First-principles data

GGA-PBEsol gives trigonal Hf₃TaCN₃ (P3m1) a volume of the unit cell (8 atoms) of 90.75 Å³.
Stillinger-Weber (force field) gives rhombohedral Cd₃Zn₂Te₅ (R3m) a cell volume (hexagonal axes) of 947.2 Å³ and a number of atoms in the cell of 30.
r²SCAN gives orthorhombic V₄MnRu (Cmmm) a volume of the conventional unit cell (12 atoms) of 155.6 Å³.
MACE-MPA-0 (machine-learned potential) predicts that orthorhombic TaW (Imma) has a unit cell volume (Z = 4) of 136.2 Å³.
rev-vdW-DF2 gives monoclinic As₃Se₂ (C2/m) a unit-cell volume of 222.3 Å³ and a number of formula units Z of 2.
PET-MAD-S 1.6 (machine-learned potential) gives monoclinic Zr₂Se₃S (P2₁) a unit cell volume of 277.8 Å³, a number of formula units Z of 2 and a volume per atom of 23.15 Å³.
GGA-PBEsol gives monoclinic La₈Bi₂As₃PTe₂ (C2/m) a unit cell volume of 986.4 Å³, a number of formula units Z of 2 and a volume per atom of 30.83 Å³.
r2SCAN+rVV10 predicts that monoclinic KYCuSe₃ (P2₁/m) has a unit-cell volume of 322.9 Å³ and a number of formula units Z of 2.
PW91 gives zincblende silicon carbide a unit cell volume of 83.99 Å³, a number of atoms in the cell of 8 and a volume per atom of 10.50 Å³.
GGA-PBEsol gives orthorhombic Pd₂LiCd₅ (Cmmm) a unit-cell volume of 277.7 Å³ and a number of formula units Z of 2.
r²SCAN gives PbZn3SSe3 (Pmm2) a cell volume (Z = 1) of 201.6 Å³.
r2SCAN+rVV10 gives RbIF2 (R-3m) a unit cell volume (hexagonal axes) of 281.2 Å³ and a number of formula units Z of 3.
r²SCAN predicts that orthorhombic WMo₃Re₄ (Pmm2) has a unit cell volume (8 atoms) of 122.6 Å³.
DFT-LDA gives tetragonal ZrNi₂As₂ (I4/mmm) a cell volume (Z = 2) of 143.1 Å³.
r²SCAN predicts that hexagonal RhTl (P6₃/mmc) has a volume of the unit cell of 83.80 Å³ and a number of atoms in the cell of 4.
MACE-MPA-0 (machine-learned potential) predicts that trigonal dimolybdenum carbide (P-3m1) has a cell volume of 37.09 Å³ and a number of formula units Z of 1.
GGA-PBE gives orthorhombic zinc silicon phosphide (Ama2) a volume of the unit cell (Z = 8) of 624.2 Å³.
r²SCAN gives tetragonal LiAl₅S₈ (P-42m) a conventional cell volume of 296.5 Å³, a number of atoms in the cell of 14 and a volume per atom of 21.18 Å³.
r²SCAN gives monoclinic Ga₃AlSbN₃ (Pm) a unit cell volume of 125.9 Å³ and a number of formula units Z of 1.
PET-OMAD-S (machine-learned potential) predicts that CdHgZn2P2BrCl (Cm) has a unit cell volume of 804.4 Å³ and a number of formula units Z of 4.
MACE-MPA-0 (machine-learned potential) predicts that monoclinic In₃BAsSb₃ (Pm) has a unit cell volume of 237.7 Å³ and a number of atoms in the cell of 8.
revPBE gives tetragonal strontium copper oxychloride (I4/mmm) (remark: it relaxed far from the starting structure) a conventional cell volume (Z = 2) of 328.9 Å³ and a volume per atom of 23.49 Å³.
r2SCAN+rVV10 predicts that orthorhombic La₄Au₂O (Cmce) has a volume of the conventional unit cell (28 atoms) of 750.4 Å³ and a volume per atom of 26.80 Å³.
r2SCAN+rVV10 gives Ta2CS2 (P63/mmc) a cell volume (10 atoms) of 165.4 Å³ and a volume per atom of 16.54 Å³.